Computed values

HfTa2C3 (space group P-3m1) / DFT-PBEsol / unit cell volume 67.92 Å³ / number of atoms in the cell 6
LaYNb₂O₈ (space group C2, monoclinic) / DFT-PBE / unit cell volume (24 atoms) 322.0 Å³
WCo2Zn (space group P4/mmm) / PET-OMat-S (machine-learned potential) / unit cell volume (4 atoms) 50.00 Å³ / volume per atom 12.50 Å³
Pb₂Bi₂Se₅ (space group P-3m1, trigonal) / rev-vdW-DF2 / unit cell volume 262.0 Å³ / number of atoms in the cell 9 / volume per atom 29.11 Å³
YScIn₂N₄ (space group C2/m, monoclinic) / MACE-MPA-0+D3(BJ) (machine-learned potential) / unit cell volume (Z = 2) 203.3 Å³ / volume per atom 12.71 Å³
LuNi₃Al₂ (space group P6/mmm, hexagonal) / DFT-PBE / unit cell volume 87.36 Å³ / number of formula units Z 1
CoNi₂Cu (space group R-3m, rhombohedral) / DFT (r2SCAN) / unit cell volume (hexagonal axes) 129.4 Å³ / number of formula units Z 3
HfNbAg (space group P4/nmm, tetragonal) / DFT-PBEsol / unit cell volume (6 atoms) 109.9 Å³
beta-potassium bismuth sulfide / DFT-PBEsol / unit cell volume (hexagonal axes, Z = 3) 319.2 Å³
YC (space group P-6m2) / DFT-PBEsol / unit cell volume (Z = 1) 32.31 Å³
HfPt₂ (space group I4/mmm, tetragonal) / DFT-PBEsol / unit cell volume 101.1 Å³ / number of formula units Z 2 / volume per atom 16.85 Å³
Li4SnSiAs4 (space group Amm2) / PBE+D3(BJ) / unit cell volume 399.6 Å³ / number of formula units Z 2 / volume per atom 19.98 Å³
zinc-blende HgSe (space group F-43m) / r2SCAN+D3(BJ) / unit cell volume (Z = 4) 233.6 Å³
MgCd₃O₄ (space group P3m1, trigonal) / MACE-MPA-0 (machine-learned potential) / unit cell volume 253.6 Å³ / number of formula units Z 2 / volume per atom 15.85 Å³
DyFe2B2 (space group I4/mmm) / DFT (r2SCAN) / unit cell volume 118.1 Å³ / number of formula units Z 2 / volume per atom 11.81 Å³
Ca₄SiO₂ (space group Amm2, orthorhombic) / DFT (r2SCAN) / unit cell volume 2646 Å³ / number of formula units Z 20
LiCuNpTe₃ (space group Pmma, orthorhombic) / r2SCAN+rVV10 / unit cell volume (12 atoms) 334.0 Å³
SiO2 (space group I-42d) / r2SCAN+rVV10 / unit cell volume 171.7 Å³ / number of formula units Z 4
Cs₂SrMgSb₂ (space group Ibam, orthorhombic) / r2SCAN+rVV10 / unit cell volume 991.7 Å³ / number of formula units Z 4 / volume per atom 41.32 Å³
Pb₂SnTiO₆ (space group P4mm, tetragonal) / DFT-PBEsol / unit cell volume 131.6 Å³ / number of atoms in the cell 10
Rb2FeBr4 (space group I4/mmm) / MACE-MPA-0 (machine-learned potential) (remark: not the ground state) / unit cell volume 489.4 Å³ / number of formula units Z 2
UW₂B₆ (space group R-3m, rhombohedral) / DFT (r2SCAN) / unit cell volume (hexagonal axes, 27 atoms) 263.0 Å³
CsTeSe₃ (space group P2₁/c, monoclinic) / DFT (r2SCAN) / unit cell volume (Z = 4) 707.9 Å³
CsLiSnBr₆ (space group P312, trigonal) / hybrid DFT (HSE06) / unit cell volume (Z = 1) 349.1 Å³
RbLaO₂ (space group R-3m, rhombohedral) / hybrid DFT (HSE06) / unit cell volume (hexagonal axes, Z = 3) 236.9 Å³ / volume per atom 19.74 Å³
CdSnTe2 (space group P4/mmm) / DFT-PBEsol / unit cell volume 114.4 Å³ / number of atoms in the cell 4
C6H8B2O4 (space group P-1) / r2SCAN+D3(BJ) / unit cell volume 174.2 Å³ / number of formula units Z 1
LaCuSb (space group P-6m2, hexagonal) / PET-MAD-S 1.6 (machine-learned potential) / unit cell volume 74.13 Å³ / number of formula units Z 1
Zr₂SiGeO₈ (space group I-4m2, tetragonal) / DFT-PBEsol / unit cell volume 272.2 Å³ / number of atoms in the cell 24
Tl₃BiAu₂Te₄ (space group C2/m, monoclinic) / r2SCAN+rVV10 / unit cell volume (Z = 2) 614.6 Å³
SrPbTi₂O₆ (space group P4mm, tetragonal) / SevenNet-l3i5+D3(BJ) (machine-learned potential) / unit cell volume 123.2 Å³ / number of atoms in the cell 10 / volume per atom 12.32 Å³
Na₂NiH₄ (space group I4/mmm, tetragonal) / DFT (LDA) / unit cell volume (Z = 2) 127.0 Å³